Computed values

| formula | space group | case | theory | remark | result |
|---|---|---|---|---|---|
| TiSb3(PO4)6 | R3 | - | r²SCAN+U | - | stiffness coefficient c11 109 GPa; stiffness coefficient c12 17.0 GPa; stiffness coefficient c13 39.5 GPa; stiffness coefficient c33 83.8 GPa; stiffness coefficient c44 54.7 GPa; stiffness coefficient c14 -4.8 GPa |
| monoclinic ScOF | - | absolute temperature 600 K | r2SCAN meta-GGA | - | a-axis lattice thermal conductivity 3.3 W/m-K; κL along b 4.4 W/m-K; lattice thermal conductivity along the c axis 5.0 W/m-K |
| HoNiC₂ | Amm2, No. 38 | - | r2SCAN meta-GGA | - | vibrational contribution to the free energy at 50 K 72 meV per atom; vibrational contribution to the free energy at 100 K 70 meV per atom; vibrational contribution to the free energy at 200 K 60 meV per atom; vibrational contribution to the free energy at 298 K 42 meV per atom; vibrational contribution to the free energy at 600 K -49 meV per atom; vibrational contribution to the free energy at 1000 K -224 meV per atom |
| Ta₁₀W | C2/m, No. 12 | - | r2SCAN meta-GGA | - | ε″ (interband, 0.5 eV) 58; ε″ (interband, 0.75 eV) 19; ε″ (interband, 1 eV) 9.9; ε″ (interband, 1.25 eV) 8.1; ε″ (interband, 1.5 eV) 7.6; ε″ (interband, 2 eV) 8.3 |
| NaBiMn₂Cl₈ | P2/m, No. 10 | - | r²SCAN+U+rVV10 | - | unsigned on-site spin magnetic moment (Mn, w/ SOC) 4.47 μ_B |
| Bi4Ta2O11 | P-1 | holes | r²SCAN+SOC | The holes are so heavy that they may hop rather than move in bands, which the calculation assumes | maximum S²σ/τ at 300 K 7.7 ×10¹⁰ W/(m K² s); maximum S²σ/τ at 600 K 10 ×10¹⁰ W/(m K² s); maximum S²σ/τ at 900 K 11 ×10¹⁰ W/(m K² s) |
| Cu3SbSe4 | I-42m | - | Meep, on r²SCAN+rVV10 | - | extinction ratio of the wire grid at 365 nm 19.3 dB; optical transmission through the wire-grid polarizer (WGP) at 365 nm 67 % |
| SrCo₃B | Imma, No. 74 | - | r2SCAN meta-GGA | - | atomic volume 14.9 Å^3/atom |